At the r2SCAN+rVV10 level, monoclinic disilver carbonate shows a total spin moment per formula unit of 0.00 μB.

At the r2SCAN+rVV10 level, W5Ag2S12 in P2, #3 shows a net magnetic moment per formula unit of 0.00 μB.

At the r2SCAN+U level, Rb2VP2O8 in P-1, #2 (remark: the magnetic order is undecided) shows a net magnetic moment per formula unit of 1.00 μB.

According to DFT (r2SCAN), ZnCdPt2 in P4/mmm, #123 has a net moment of 0.00 μB/formula unit.

According to DFT (r2SCAN), Ho4Pd10In21 in C2/m (remark: 4f moments left out) has a total magnetic moment of 0.00 μB per formula unit.

At the DFT (r2SCAN) level, SnTiBa2O6 in Amm2, #38 shows a magnetic moment of 0.00 μB/formula unit.

At the hybrid DFT (HSE06) level, Al2Tc3MoB4 in Amm2, #38 shows a magnetic moment per formula unit of 0.27 μB.

According to r2SCAN+rVV10, AgIn5Se4S4 in F-43m has a magnetic moment per formula unit of 0.00 μB.

According to r2SCANh, Pb2LuSbO6 in P21/c has a total magnetic moment per formula unit of 0.00 μB.

According to r2SCAN+rVV10, AuAgLu2Te4 in P21, #4 has a net moment of 0.00 μB/formula unit.

At the DFT (r2SCAN) level, HgMn3OF6 in P63mc, #186 shows a net moment per formula unit of 0.00 μB.

At the DFT (r2SCAN) level, AlGaCo in Pnma, #62 shows a magnetic moment of 0.00 μB/formula unit.

At the DFT (PBE) level, CuCaAs in P63/mmc, #194 shows a net magnetic moment per formula unit of 0.00 μB.

According to DFT (r2SCAN), K2PaF7 (potassium heptafluoroprotactinate(V)) in C2/c, #15 has a magnetic moment per formula unit of 0.00 μB.

At the DFT (r2SCAN) level, NiW2P4 in R-3m, #166 shows a net moment of 0.00 μB/formula unit.

According to optB88-vdW, SbI2Cl in Immm, #71 has a total spin moment per formula unit of 0.00 μB.

At the r2SCAN+rVV10 level, HfLiRbF6 in F-43m, #216 shows a net magnetic moment of 0.00 μB/formula unit.

At the hybrid DFT (HSE06) level, MgZrIrMn in F-43m (remark: another spin order may be lower) shows a magnetic moment of 4.0 μB per formula unit.

At the DFT (r2SCAN) level, GaZnFe in P-3m1, #164 shows a net magnetic moment of 0.00 μB per formula unit.

At the DFT (PBEsol) level, Co2U in Fd-3m, #227 shows a net magnetic moment of 0.60 μB/formula unit.

According to DFT (PBEsol), Zn2Sr in P6/mmm, #191 has a net moment per formula unit of 0.00 μB.

At the DFT (r2SCAN) level, Mg2Pt2Sn in P3m1 shows a total spin moment of 0.00 μB/formula unit.

At the DFT (r2SCAN) level, Ta2Al2Ac3Sr2LiO15 in R-3c, #167 shows a net magnetic moment per formula unit of 0.00 μB.

According to r2SCANh, DyHBr2 in P63/mmc, #194 (remark: another spin order may be lower) has a net moment of 5.0 μB/formula unit.